r2SCANh gives Y16AuGa15O48 [P-1] a theoretical energy gap of 2.30 eV.

DFT (r2SCAN) predicts that Ni₂TiSi₂ [I4/mmm] has a single-crystal elastic constant C11 of 223 GPa, a single-crystal elastic constant C12 of 132 GPa, a single-crystal elastic constant C13 of 155 GPa, a single-crystal elastic constant C33 of 306 GPa, a single-crystal elastic constant C44 of 79.2 GPa and a single-crystal elastic constant C66 of 103 GPa.